r2SCAN run on monoclinic La₃Co₃Sb [P2₁/m, #11] finished: per-atom electron population of the occupied La(5d) states = 2.3, occupied La 5d band center relative to the Fermi level = -1.77 eV, per-atom electron population of the occupied La(4f) states = 0.2, occupied La 4f band center relative to the Fermi level = -1.34 eV, per-atom electron population of the occupied Co(3d) states = 7.7, occupied Co 3d band center relative to the Fermi level = -2.44 eV